First-principles data

Ir2RhPt (I4/mmm) | DFT (PBEsol) | elastic Debye temperature: 410.8 K
alpha-MoB2 (P6/mmm) | DFT (r2SCAN) | elastic Debye temperature: 778.4 K; vs measured: MoB2 (phase not stated): Debye temperature 534 K (calorimetric, low temperature, acoustic modes only convention, low-temperature heat capacity)
aluminium hydride (R-3c), at 5 GPa | DFT (PBEsol) | elastic Debye temperature: 980.3 K
RhNiAl<sub>2</sub> (P4/mmm) | DFT (PBEsol) | elastic Debye temperature: 496.3 K
LiGa<sub>2</sub> (Fm-3m), same cell size and shape as AuGa<sub>2</sub> | DFT (PBEsol) | elastic Debye temperature: 63.14 K
IrRhAl<sub>2</sub> (P4/mmm) | DFT (PBEsol) | elastic Debye temperature: 431.9 K
tetragonal strontium molybdate(VI) | DFT (PBEsol) | elastic Debye temperature: 363.4 K; vs measured: Debye temperature 252 K (scheelite, from elastic constants)
HfNbC2 (P4/mmm) | DFT (PBEsol) | elastic Debye temperature: 650.4 K
WTa2Pt (P4/mmm) | DFT (PBEsol) | elastic Debye temperature: 282.6 K
HfNb3B8 (P6/mmm) | DFT (PBEsol) | elastic Debye temperature: 828.4 K
cubic perovskite potassium tantalum oxide | DFT (PBEsol) | elastic Debye temperature: 606.5 K; vs measured: Debye temperature 594 K (cubic perovskite, from elastic constants, low-temperature limit)
TiVC<sub>2</sub> (P4/mmm) | DFT (PBEsol) | elastic Debye temperature: 984.2 K
magnesite (magnesium carbonate) | DFT (PBEsol) | elastic Debye temperature: 743.2 K; vs measured: Debye temperature 746.8 K (single crystal, 298 K, from elastic constants, Hill average from single-crystal elastic constants, ultrasonic pulse)
TaWNbRu (F-43m) | DFT (PBEsol) | elastic Debye temperature: 379.6 K
SnHfO<sub>4</sub> (Cmmm) | DFT (PBEsol) | elastic Debye temperature: 495.8 K
TaMo<sub>2</sub> (I4/mmm) | DFT (PBE) | elastic Debye temperature: 387.3 K
InAl<sub>2</sub>As<sub>3</sub> (P3m1) | DFT (PBEsol) | elastic Debye temperature: 317.7 K
NaInSe<sub>2</sub> (C2/m) | DFT (PBEsol) | elastic Debye temperature: 253.9 K
BaAlSiH (P3m1) | DFT (PBEsol) | elastic Debye temperature: 389.6 K
HfMoSi (P3m1) | DFT (r2SCAN) | elastic Debye temperature: 272.8 K
SnSi<sub>3</sub> (P3m1), under biaxial strain of -1% in the (0001) plane | DFT (PBEsol) | elastic Debye temperature: 382.8 K
AgAl (P-6m2) | DFT (PBEsol) | elastic Debye temperature: 302.6 K
MgGeN2 (R3m), +2.4% biaxial strain in the (0001) plane | DFT (PBEsol) | elastic Debye temperature: 568.1 K
ScInN2 (R-3m) | DFT (PBEsol) | elastic Debye temperature: 621.8 K